Computed values

According to PBEsol with spin–orbit coupling, CaSn3 (Pm-3m) has an rms Fermi velocity √⟨v_F²⟩ of 0.89 ×10⁶ m/s, a logarithmic moment ω_ln of the Eliashberg function of 9.6 meV, a λ-weighted rms phonon frequency √⟨ω²⟩ of 11 meV, an electron-phonon coupling constant λ times mean square phonon energy of 55 meV², a phonon energy at which the cumulative electron-phonon coupling λ(ω) reaches half its total of 9.9 meV and a high-energy cut-off of the phonon spectrum of 23 meV.
According to PBEsol with spin–orbit coupling, Zr5GeSb3 (P63/mcm) has an rms Fermi velocity √⟨v_F²⟩ of 0.31 ×10⁶ m/s, a logarithmic moment ω_ln of the Eliashberg function of 17 meV, a λ-weighted rms phonon frequency √⟨ω²⟩ of 19 meV, an electron-phonon coupling constant λ times mean square phonon energy of 130 meV², a phonon energy at which the cumulative electron-phonon coupling λ(ω) reaches half its total of 18 meV and a high-energy cut-off of the phonon spectrum of 34 meV.
According to r²SCAN, BaMg₂Ge₂ (No. 139) has an rms Fermi velocity √⟨v_F²⟩ of 0.47 ×10⁶ m/s, a N(E_F) for both spins of 0.16 per eV per atom, a λ of 0.22, a transport electron-phonon coupling constant of 0.22, a phonon energy ħω where cumulative λ_tr(ω) reaches λ_tr/2 of 11 meV and a phonon energy at which the cumulative resistivity at 77 K reaches 50% of its total of 10 meV.
According to r²SCAN, BaCuIn₃ (No. 107) has an rms Fermi velocity √⟨v_F²⟩ of 0.87 ×10⁶ m/s, a logarithmic moment ω_ln of the Eliashberg function of 9.5 meV, a λ-weighted rms phonon frequency √⟨ω²⟩ of 11 meV, an electron-phonon coupling constant λ times mean square phonon energy of 48 meV², a phonon energy at which the cumulative electron-phonon coupling λ(ω) reaches half its total of 9.9 meV and a high-energy cut-off of the phonon spectrum of 21 meV.
At the r²SCAN level, MgRu₆P₄ (No. 187) shows an rms Fermi velocity √⟨v_F²⟩ of 0.39 ×10⁶ m/s, a logarithmic moment ω_ln of the Eliashberg function of 16 meV, a λ-weighted rms phonon frequency √⟨ω²⟩ of 22 meV, an electron-phonon coupling constant λ times mean square phonon energy of 210 meV², a phonon energy at which the cumulative electron-phonon coupling λ(ω) reaches half its total of 17 meV and a high-energy cut-off of the phonon spectrum of 54 meV.
At the r²SCAN level, Y₄ZrN₅ (No. 87) shows an rms Fermi velocity √⟨v_F²⟩ of 0.78 ×10⁶ m/s, a logarithmic moment ω_ln of the Eliashberg function of 33 meV, a λ-weighted rms phonon frequency √⟨ω²⟩ of 42 meV, an electron-phonon coupling constant λ times mean square phonon energy of 610 meV², a phonon energy at which the cumulative electron-phonon coupling λ(ω) reaches half its total of 42 meV and a high-energy cut-off of the phonon spectrum of 71 meV.
At the r²SCAN level, CaAu5 (F-43m) shows an rms Fermi velocity √⟨v_F²⟩ of 0.79 ×10⁶ m/s, a N(E_F) for both spins of 0.25 per eV per atom, a λ of 0.53, a transport electron-phonon coupling constant of 0.53, a phonon energy ħω where cumulative λ_tr(ω) reaches λ_tr/2 of 4.1 meV and a phonon energy at which the cumulative resistivity at 77 K reaches 50% of its total of 4.1 meV.
At the r²SCAN level, Mg₆Al₇ (No. 166) shows an rms Fermi velocity √⟨v_F²⟩ of 0.94 ×10⁶ m/s, a logarithmic moment ω_ln of the Eliashberg function of 21 meV, a λ-weighted rms phonon frequency √⟨ω²⟩ of 26 meV, an electron-phonon coupling constant λ times mean square phonon energy of 260 meV², a phonon energy at which the cumulative electron-phonon coupling λ(ω) reaches half its total of 24 meV and a high-energy cut-off of the phonon spectrum of 51 meV.